PBEsol + spin-orbit coupling predicts that Pt5SnP in P4/mmm has a ΔSC of 0.045 meV, a London penetration length of 62 nm, a coherence length ξ of 1600 nm, a Sommerfeld constant γ including the electron-phonon factor (1 + λ) of 8.4 mJ/(K² mol of formula units), a density of states at the Fermi level for both spins of 0.35 per eV per atom and a Drude plasma frequency of 3.8 eV. PBEsol + spin-orbit coupling gives Y3Mg3IrCuAl in P-6 a ΔSC of 0.055 meV, a London penetration length of 78 nm, a coherence length ξ of 810 nm, a Sommerfeld constant γ including the electron-phonon factor (1 + λ) of 25 mJ/(K² mol of formula units), a density of states at the Fermi level for both spins of 0.82 per eV per atom and a Drude plasma frequency of 3.0 eV.